{"compound": "BaSrTh2N4", "space_group": "R-3m", "method": "r²SCAN+rVV10", "theoretical density [g/cm3]": 8.18, "signed distance to the hull of all other phases (positive above) [meV per atom]": 17, "cohesive energy E_c [eV/atom]": 6.03}
{"compound": "chromium dioxide (CrO2)", "space_group": "C2/m", "measured": "CrO2 (P42/mnm): density = 4.8 g/cm³ (powder)", "method": "r²SCANh", "theoretical density [g/cm3]": 4.83}
{"compound": "ReTeS", "space_group": "F-43m", "method": "vdW-DF3-opt2", "theoretical density [g/cm3]": 8.96}
{"compound": "NaTlBi2", "space_group": "P4/mmm", "method": "r²SCAN+rVV10", "theoretical density [g/cm3]": 9.13, "cohesive energy E_c [eV/atom]": 2.34, "density of states at the Fermi level [per eV per atom]": 0.386}
{"compound": "KAuS", "space_group": "Cmcm", "method": "r²SCAN+rVV10", "theoretical density [g/cm3]": 5.65, "signed distance to the hull of all other phases (positive above) [meV per atom]": -22, "cohesive energy E_c [eV/atom]": 3.45}
{"compound": "Cs2CoMn2S4", "space_group": "C222", "method": "DFT-r2SCAN", "theoretical density [g/cm3]": 4.01, "signed distance to the hull of all other phases (positive above) [meV per atom]": 15, "cohesive energy E_c [eV/atom]": 3.87}
{"compound": "CsSn2Br5", "space_group": "Ima2", "method": "r²SCAN+rVV10", "theoretical density [g/cm3]": 4.71, "signed distance to the hull of all other phases (positive above) [meV per atom]": -21, "cohesive energy E_c [eV/atom]": 3.07}
{"compound": "CsGa2F7", "space_group": "P4/mmm", "method": "DFT-r2SCAN", "theoretical density [g/cm3]": 4.49, "signed distance to the hull of all other phases (positive above) [meV per atom]": 18, "cohesive energy E_c [eV/atom]": 4.21}
{"compound": "Ca2BiH", "space_group": "R-3m", "method": "DFT-r2SCAN", "theoretical density [g/cm3]": 4.70, "cohesive energy E_c [eV/atom]": 2.83}
{"compound": "Zn4B6O13", "space_group": "I-43m", "method": "r²SCAN+rVV10", "theoretical density [g/cm3]": 4.30, "signed distance to the hull of all other phases (positive above) [meV per atom]": -50, "cohesive energy E_c [eV/atom]": 5.90}
{"compound": "aluminum diboride (AlB2)", "space_group": "P6/mmm", "measured": "density = 3.172 g/cm³", "method": "DFT-r2SCAN", "theoretical density [g/cm3]": 3.18, "signed distance to the hull of all other phases (positive above) [meV per atom]": 18, "cohesive energy E_c [eV/atom]": 5.37, "density of states at the Fermi level [per eV per atom]": 0.12}
{"compound": "15R-zinc(II) sulfide", "measured": "ZnS (hexagonal, P63mc): density = 4.09 g/cm³; ZnS (β, F-43m): cohesive energy = 3.17 eV per atom (298 K)", "method": "DFT-r2SCAN", "theoretical density [g/cm3]": 4.13, "signed distance to the hull of all other phases (positive above) [meV per atom]": -597, "cohesive energy E_c [eV/atom]": 3.19}